Calculated properties

r²SCAN predicts that Mn2Rh in I4/mmm has a unit cell volume (6 atoms) of 84.60 Å³. HSE06 predicts that In4As2PSb in I-4 has a unit cell volume of 467.7 Å³, a number of atoms in the cell of 16 and a volume per atom of 29.23 Å³.